1. C8H4P2 (P21/c): rVV10 (remark: doubtful: it relaxed to a cell whose proportions differ from the given one's by over 8%) mean atomic volume 13.9 Å³/atom